Calculated properties

Formula  Space group  measured  Method  γ$_{el}$ [mJ/(mol K²)]
Pd  Fm-3m  Sommerfeld coefficient = 9.42 mJ/(mol K²) (low-temperature calorimetry)  PBEsol+DMFT  6.923